First-principles data

AgInSeS (Cc) by r2SCAN+rVV10 => rigidity modulus 13.0 GPa, Young modulus 36.1 GPa, Poisson ratio 0.38, density ρ 5.38 g cm⁻³, bulk modulus −V(∂P/∂V) 51.6 GPa, universal anisotropic index 1.3
Ruddlesden–Popper Sr$_{3}$Ti$_{2}$O$_{7}$ by HSE06 => calculated smallest valence-to-conduction band separation at the same k-point 3.73 eV
MnS6F2 (C2/m) by r2SCAN+rVV10 (remark: without LO-TO splitting) => maximum zone-center phonon frequency (no LO-TO splitting) 489 1/cm
Mg$_{7}$Ti (Fm$\bar{3}$m) by r2SCAN => compression modulus 44 GPa
HfAsSe (Immm) by HSE06 => bulk modulus K at the HSE06 level 104 GPa, shear modulus calculated with the HSE06 hybrid functional 75 GPa, Young's modulus calculated with HSE06 181 GPa
wurtzite MnSe, (10$\bar{1}$0) face, 14.3 Å slab by r2SCAN (remark: not the ground state) => maximum local spin moment 4.495 Bohr magnetons
Cd$_{2}$Zn$_{2}$STe$_{3}$ (Amm2) by PBEsol => cell volume per atom 28.5 A^3/atom
CaIn2O4 (Fd-3m) by DD-RSH-CAM => calculated lowest direct bandgap 4.995 eV; vs experiment: CaIn2O4 (Pnma): band gap = 3.2 eV (powder, approximate, RuO2-loaded photocatalyst)
HfFeRh$_{4}$Zn$_{2}$ (P4/mmm) by r2SCAN => magnetic moment 0.54 μB per atom
Sr$_{2}$RhTaO$_{6}$ (I4/m), $\mathrm{O_{i}}$ defect, in the growth limit that most favours this defect by r2SCAN with HSE06 band edges (remark: further charges may be stable) => formation energy in the 0 charge state with the Fermi level at the valence band maximum 2.73 eV, formation energy in the -1 charge state with the Fermi level at the valence band maximum 4.33 eV, formation energy in the -2 charge state with the Fermi level at the valence band maximum 6.05 eV
(Y$_{0.25}$Lu$_{0.75}$)$_{2}$O$_{3}$ (Ia$\bar{3}$), randomly substituted solid solution by HSE06 => calculated band-gap energy (incl. SOC) 5.21 eV, calculated band gap bowing parameter 0.13 eV, band gap bowing with SOC 0.33 eV
AgAlS0.208Se1.792 (I-42d), random alloy by HSE06 => calculated bandgap 2.37 eV
UMn$_{4}$P$_{2}$ (P4$_{2}$/mnm) by r2SCAN => band center ε_3p − E$_{F}$ of occupied P states -4.74 eV
PtB (Pnma) by PBEsol => enthalpy of formation -0.06 eV/atom
YAgSn$_{2}$Se$_{4}$ (P2/m) by r2SCAN with spin–orbit coupling (remark: The undoped crystal's own electrons and holes change the coefficient by 10 μV/K or more up to 10¹⁸ per cm³ at 600 K and up to 10¹⁹ at 900 K, and the second set's often at heavier doping and lower temperature too. Those values hang on the gap, and on giving electrons and holes the same relaxation time. r2SCAN usually makes a gap too narrow. HSE06 gives these bands a gap of 0.90 eV) => lowest principal conductivity over scattering time at 300 K without doping 4.9e-06 ×10¹⁸ per Ω m s, lowest principal conductivity over scattering time at 600 K without doping 0.0086 ×10¹⁸ per Ω m s, lowest principal conductivity over scattering time at 900 K without doping 0.15 ×10¹⁸ per Ω m s
Sm$_{4}$N$_{2}$S$_{3}$ (C2/m), neutral $\mathrm{V_{N}}$ defect, N-rich conditions by r2SCAN => unrelaxed formation energy E$_{f}$ 3.95 eV
L10 PtMn, uniaxially strained by +1.6% along [001], zero transverse strain by MVS => magnetic moment 0.00 μB per atom
C$_{14}$H$_{19}$NO$_{5}$ (P1) by r2SCAN with spin–orbit coupling => valence-band spin splitting 0.00 meV, conduction band spin-splitting energy 0.00 meV
Ca2Zn2In (Immm) by r2SCAN => unscreened free-electron (Drude) plasma energy 4.65 eV, minimum Drude plasma frequency over polarization directions 4.33 eV, lowest plasmon excitation energy 10.89 eV, quasi-static Q$_{LSPR}$ (−ε$_{1}$/ε$_{2}$) at 633 nm 1.1, opaque-surface solar absorptance α$_{sol}$ 35 %, visible light transmission (VLT) through a 10 nm film 34 %
CsLaS$_{2}$O$_{8}$ (P$\bar{3}$m1) by PBEsol => lowest Γ-point phonon frequency excluding acoustic modes (imaginary reported as negative) -34.12 1/cm, mean electronic dielectric constant ε$_{∞}$ 2.469, directionally averaged long-wavelength refractive index 1.571, signed birefringence (n$_{ε}$ − n$_{ω}$) -0.027
Ta$_{5}$Ge$_{3}$ (211) [I4/mcm]/BaWO$_{4}$ (101) [I4$_{1}$/a] by r2SCAN+rVV10 with HSE06 band edges (remark: this method failed a lab check: a barrier's change between two metals on one substrate) => n-type barrier height 0.750 eV, p-type barrier height 5.47 eV
defect chalcopyrite HgGa$_{2}$S$_{4}$ by r2SCAN => density ρ 4.86 g cm⁻³, energy above the lowest-energy combination of other phases -27 meV atom⁻¹, E$_{coh}$ 3.22 eV/atom; vs experiment: density = 5 g/cm³ (defect chalcopyrite)
ZnBeTe$_{2}$ (R3m) by r2SCAN+rVV10 => calculated V(∂E$_{g}$^dir/∂V) -3.20 eV, bulk modulus −V(∂P/∂V) 55.9 GPa
spinel ZnGa2O4 (Fd-3m), Mg on Ga's site by r2SCAN with HSE06 band edges (remark: further charges may be stable) => luminescence band width at 300 K for capture of an electron by the defect with charge 0 0.63 eV
Y$_{6}$Rh$_{2}$Ga (Immm) by r2SCAN => spectral extent of optical hyperbolicity 0.00 eV, average interband ε₂ between 800 and 2500 nm 36
CoIn8 (P31m), neutral In vacancy (next to 2 Co and 8 In), 27-atom cell by LDA => N(E) within ~0.4 eV of E$_{F}$ 0.586 states/eV per atom
MgCd4Te5 (I-4m2), (001) surface, ending in half a plane of Cd over Te and Mg, from the bulk band edges by HSE06 => E$_{vac}$ − E$_{CBM}$ 3.88 eV
BiCuIrO$_{5}$ (Cc) by r2SCAN => unsigned on-site spin magnetic moment (Cu, w/ SOC) 0.47 Bohr magnetons, unsigned on-site spin magnetic moment (Ir, w/ SOC) 0.28 Bohr magnetons
rhombohedral perovskite CsGeCl$_{3}$ by r2SCAN+D4 => enthalpy of formation -1.57 eV/atom
Sc3Ir2In3 (P-62m) by r2SCAN => Wulff shape elongation 1, flatness of the equilibrium crystal shape 1.049, Wulff area fraction of the main facet family 54 %, weighted surface energy of the Wulff shape 1.28 J/m^2, E$_{f}$ of a 5 nm nanoparticle -0.555 eV/atom, Wadell sphericity of the Wulff polyhedron 0.95
CeO(SeO$_{4}$) (C2/c) by r2SCAN => rigidity modulus 20.7 GPa, Young modulus 49.9 GPa, Poisson ratio 0.21, density ρ 4.11 g cm⁻³, bulk modulus −V(∂P/∂V) 10.6 GPa, universal anisotropic index 10
triclinic Li3CuB3O7 (P-1) by r2SCAN+U => Cu-site V$_{zz}$ -10.7 ×10²¹ V/m², Cu quadrupolar asymmetry parameter η$_{Q}$ 0.08, modulus of the copper nuclear quadrupole coupling e²Qq/h 56.9 MHz, highest nuclear quadrupole resonance frequency of copper 28.5 MHz